Ba2Ni2O5 [R32]
functional: r2SCAN+U
enthalpy of formation: -1.81 eV atom⁻¹